First-principles data

[DFT-r2SCAN] ordered TiPdIn0.5Ga0.5 in P-6m2, No. 187: per-atom electron population of the occupied Ti(3d) states = 2.8, normalized first moment of the occupied Ti 3d projected density of states about E_F = -1.76 eV, per-atom electron population of the occupied Pd(4d) states = 9.2, normalized first moment of the occupied Pd 4d projected density of states about E_F = -3.76 eV, per-atom electron population of the occupied In(5s) states = 1.2, normalized first moment of the occupied In 5s projected density of states about E_F = -6.44 eV
[DFT-r2SCAN] RbKSi2O5 in P21/c, No. 14: per-atom electron population of the occupied Rb(4p) states = 6.0, mean energy of the filled rubidium 4p states measured from the valence band edge = -9.05 eV, per-atom electron population of the occupied K(3p) states = 6.0, mean energy of the filled potassium 3p states measured from the valence band edge = -10.82 eV, per-atom electron population of the occupied Si(3p) states = 0.9, mean energy of the filled silicon 3p states measured from the valence band edge = -4.36 eV
[DFT-r2SCAN] Y5Sn3S in P63/mcm: per-atom electron population of the occupied S(3p) states = 4.6, normalized first moment of the occupied S 3p projected density of states about E_F = -4.92 eV
[DFT-r2SCAN] Sc8Ru2Ga in Imm2, No. 44: per-atom electron population of the occupied Ga(4p) states = 2.9, normalized first moment of the occupied Ga 4p projected density of states about E_F = -2.12 eV